beta-trisilicon tetranitride, O-O pair (O_{N}–O_{N}) by PBE0 (remark: the host may rearrange around O_N(-1)) => binding energy (positive if they attract) (O_N(-1) + O_N(+1) → O_N–O_N(0)) 1.25 eV
hafnium(IV) oxide [Pca2_1, no. 29], Si-Si pair (Si_{Hf}–Si_{Hf}) by PBE0 => binding energy (positive if they attract) (Si_Hf(0) + Si_Hf(+1) → Si_Hf–Si_Hf(+1)) 1.08 eV, binding energy (positive if they attract) (Si_Hf(0) + Si_Hf(0) → Si_Hf–Si_Hf(0)) 0.95 eV, binding energy (positive if they attract) (Si_Hf(-1) + Si_Hf(-1) → Si_Hf–Si_Hf(-2)) 1.80 eV
wurtzite aluminium nitride [P6_3mc, no. 186], N-Si pair (N_{i}–Si_{Al}) by HSE06 => binding energy (positive if they attract) (Si_Al(+1) + N_i(+1) → Si_Al–N_i(+2)) -0.65 eV, binding energy (positive if they attract) (Si_Al(+1) + N_i(0) → Si_Al–N_i(+1)) 0.27 eV, binding energy (positive if they attract) (Si_Al(+1) + N_i(-1) → Si_Al–N_i(0)) 1.24 eV
cubic diindium trioxide, H-vacancy pair (H_{i}–v_{In}) by PBE0 (remark: the host may rearrange around v_In–H_i(+1)) => binding energy (positive if they attract) (v_In(0) + H_i(+1) → v_In–H_i(+1)) 1.31 eV
rutile tin(IV) oxide, In-Ga pair (In_{Sn}–Ga_{Sn}) by PBE0 (remark: the host may rearrange around Ga_Sn–In_Sn(0)) => binding energy (positive if they attract) (Ga_Sn(0) + In_Sn(0) → Ga_Sn–In_Sn(0)) 0.79 eV
wurtzite GaN [P63mc], B on Ga's site next to F on N's site by r2SCAN => binding energy (positive if they attract) (B_Ga(0) + F_N(+2) → B_Ga–F_N(+2)) 1.18 eV, binding energy (positive if they attract) (B_Ga(0) + F_N(0) → B_Ga–F_N(0)) 1.08 eV
monoclinic zirconium(IV) oxide, C-C pair (C_{O}–C_{O}) by r2SCAN (remark: a level of C_O–C_O may be missing) => binding energy (positive if they attract) (C_O(+1) + C_O(+3) → C_O–C_O(+4)) 4.45 eV, binding energy (positive if they attract) (C_O(+1) + C_O(+1) → C_O–C_O(+2)) 5.81 eV, binding energy (positive if they attract) (C_O(-2) + C_O(+3) → C_O–C_O(+1)) 5.38 eV, binding energy (positive if they attract) (C_O(-2) + C_O(+2) → C_O–C_O(0)) 4.61 eV, binding energy (positive if they attract) (C_O(-2) + C_O(0) → C_O–C_O(-2)) 2.52 eV, binding energy (positive if they attract) (C_O(-2) + C_O(-2) → C_O–C_O(-4)) -0.90 eV
indium gallium zinc oxide [P2/m, no. 10], vacancy-Sn pair (v_{In}–Sn_{Ga}), modeled as an ordered alloy by HSE06 (remark: Sn_Ga–v_In(-2) can rearrange into a lower defect; Sn_Ga–v_In can rearrange into a lower defect) => binding energy (positive if they attract) (Fermi level at mid-gap) 0.94 eV, binding energy (positive if they attract) (Fermi level at the conduction band's bottom) 0.94 eV
theta-aluminum(III) oxide [C2/m, no. 12], H-Ga pair (H_{i}–Ga_{Al}) by HSE06 => binding energy (positive if they attract) (Ga_Al(0) + H_i(+1) → Ga_Al–H_i(+1)) 0.05 eV, binding energy (positive if they attract) (Ga_Al(0) + H_i(-1) → Ga_Al–H_i(-1)) 0.07 eV
4H-carborundum, C-S pair (C_{i}–S_{C}) by HSE06 (remark: S_C–C_i(-1) has rearranged away from the named sites) => binding energy (positive if they attract) (S_C(0) + C_i(-1) → S_C–C_i(-1)) 2.43 eV
zincite (zinc monoxide), In-Cu pair (In_{Zn}–Cu_{Zn}) by PBE0 => binding energy (positive if they attract) (Cu_Zn(0) + In_Zn(+1) → Cu_Zn–In_Zn(+1)) 0.09 eV
bixbyite yttrium sesquioxide, N-F pair (N_{O}–F_{O}) by r2SCAN (remark: F_O–N_O(+5) may not be converged) => binding energy (positive if they attract) (F_O(+1) + N_O(+4) → F_O–N_O(+5)) -1.13 eV
tetragonal tin(II) oxide, oxygen divacancy (v_{O}–v_{O}) by HSE06 => binding energy (positive if they attract) (v_O(0) + v_O(+2) → v_O–v_O(+2)) 0.53 eV, binding energy (positive if they attract) (v_O(0) + v_O(0) → v_O–v_O(0)) 0.57 eV
hafnium zirconate [Pc, no. 7], Si-Mg pair (Si_{Hf}–Mg_{Hf}), modeled as an ordered alloy by r2SCAN => binding energy (positive if they attract) (Mg_Hf(-2) + Si_Hf(0) → Mg_Hf–Si_Hf(-2)) 0.54 eV
zincblende gallium monoarsenide, Se-Be pair (Se_{As}–Be_{Ga}) by HSE06 => binding energy (positive if they attract) (Fermi level at the valence band's top) 0.44 eV, binding energy (positive if they attract) (Fermi level at mid-gap) 0.44 eV, binding energy (positive if they attract) (Fermi level at the conduction band's bottom) 0.44 eV, binding energy (positive if they attract) (between neutral defects) 1.79 eV
hafnium(IV) silicate [I4_1/amd, no. 141], Si-F pair (Si_{Hf}–F_{O}) by HSE06 (remark: the host may rearrange around Si_Hf(+2)) => binding energy (positive if they attract) (Fermi level at the valence band's top) 0.39 eV
β-gallium sesquioxide [C2/m, no. 12], Li-Ca pair (Li_{i}–Ca_{Ga}) by PBE0 => binding energy (positive if they attract) (Ca_Ga(0) + Li_i(+1) → Ca_Ga–Li_i(+1)) 0.31 eV, binding energy (positive if they attract) (Ca_Ga(-1) + Li_i(+1) → Ca_Ga–Li_i(0)) 0.58 eV
CaF2 [Fm-3m], Y on Ca's site next to a vacancy of F by r2SCAN => binding energy (positive if they attract) (Y_Ca(+1) + v_F(+1) → Y_Ca–v_F(+2)) -0.65 eV, binding energy (positive if they attract) (Y_Ca(+1) + v_F(0) → Y_Ca–v_F(+1)) 0.05 eV, binding energy (positive if they attract) (Y_Ca(+1) + v_F(-1) → Y_Ca–v_F(0)) 0.95 eV, binding energy (positive if they attract) (Y_Ca(0) + v_F(-1) → Y_Ca–v_F(-1)) 0.69 eV
hexagonal La2O3 [P-3m1], F on O's site next to interstitial O by r2SCAN (remark: F_O–O_i(-1) has rearranged away from the named sites) => binding energy (positive if they attract) (F_O(+1) + O_i(-2) → F_O–O_i(-1)) 1.28 eV